Computed values

- Al₃Co₂Mn in I4/mmm, No. 139: DFT-LDA volume 11.3 Å³/atom